DFT results

RbAg2LuF6 (R3) / PBE0 / unit cell volume (hexagonal axes, 30 atoms) 532.8 Å³ / volume per atom 17.76 Å³
HgCdSeTe (No. 115) / DFT-r2SCAN / unit cell volume (8 atoms) 258.0 Å³
Na2BaSrAs2 (No. 115) / r²SCAN+D3(BJ) / unit cell volume (6 atoms) 193.9 Å³
MgHg2STeSe (No. 1) / DFT-r2SCAN / unit cell volume (6 atoms) 174.5 Å³
Ba2Cl3F (Pn-3m) / PET-OMAD-S (machine-learned potential) / unit cell volume 351.4 Å³ / number of atoms in the cell 12
Ti3Co3Ge2Si (P-62m) / DFT-PBEsol / unit cell volume 117.0 Å³ / number of formula units Z 1
CsLu7S11 (Cmce) / HSEsol / unit cell volume (Z = 8) 3770 Å³ / volume per atom 24.80 Å³
WSe3 (P21/c) / DFT-PBE / unit cell volume (Z = 4) 537.1 Å³
La8As2Te4SeS (No. 12) / DFT-PBEsol / unit cell volume 954.2 Å³ / number of atoms in the cell 32
Ba2HfTaO6 (P4/mmm) / DFT-r2SCAN / unit cell volume 141.3 Å³ / number of atoms in the cell 10
CaSO4 (No. 125) / DFT-PBE / unit cell volume 145.1 Å³ / number of atoms in the cell 12 / volume per atom 12.09 Å³
NaIrCl6 (No. 15) / r²SCAN+rVV10 / unit cell volume 744.3 Å³ / number of formula units Z 4
MgLi2PbS4 (No. 121) / DFT-PBEsol / unit cell volume 357.3 Å³ / number of formula units Z 2 / volume per atom 22.33 Å³
Pd2GeSi (No. 11) / MACE-MPA-0 (machine-learned potential) / unit cell volume 124.3 Å³ / number of formula units Z 2
Sc8As3PSe4 (No. 166) / DFT-HSE06 / unit cell volume (hexagonal axes) 965.3 Å³ / number of formula units Z 3 / volume per atom 20.11 Å³
Ga2PSb (No. 156) / DFT-PBE / unit cell volume 101.9 Å³ / number of formula units Z 1
In2RuVO8 (No. 13) / DFT-r2SCAN / unit cell volume (24 atoms) 271.4 Å³
Au4Ag7Sb (C2/m) / r²SCAN+D3(BJ) / unit cell volume 423.0 Å³ / number of atoms in the cell 24
LaNb8O14 (No. 55) / DFT-r2SCAN / unit cell volume 564.0 Å³ / number of formula units Z 2
Hf3ZrO8 (No. 111) / DFT-PBE / unit cell volume 134.0 Å³ / number of formula units Z 1
TaSe2 (No. 205) / optB88-vdW / unit cell volume 264.4 Å³ / number of atoms in the cell 12 / volume per atom 22.03 Å³
Li3ScCl6 (C2/m) / DFT-r2SCAN / unit cell volume (Z = 2) 415.2 Å³
AuNiBi2 (P-3m1) / DFT-PBE / unit cell volume (Z = 1) 92.56 Å³
ZrSe2 (No. 164) / DFT (LDA) / unit cell volume (3 atoms) 69.94 Å³
LaCu2Ga2 (No. 139) / DFT-PBEsol / unit cell volume (Z = 2) 179.0 Å³
Ti4CuAl (No. 123) / EAM (force field) / unit cell volume (6 atoms) 100.3 Å³
Th2N2Se (P-3m1) / DFT-r2SCAN / unit cell volume 101.7 Å³ / number of atoms in the cell 5
Sb2ScBiSe3Te3 (No. 6) / rev-vdW-DF2 / unit cell volume 594.2 Å³ / number of formula units Z 2
Mn2CoB (C2/m) / DFT-r2SCAN / unit cell volume (Z = 4) 169.4 Å³ / volume per atom 10.59 Å³
Ga2GeSiO7 (No. 8) / DFT-PBEsol / unit cell volume (22 atoms) 238.6 Å³
InB5N3P3 (No. 38) / PBE+D3(BJ) / unit cell volume (24 atoms) 317.0 Å³ / volume per atom 13.21 Å³
C10H2F4O2Se (No. 2) / rVV10 / unit cell volume (Z = 2) 446.1 Å³